Simulation summary

- Ag₄ScF₇ [C2/m, No. 12]: HSE calculated bandgap 2.7 eV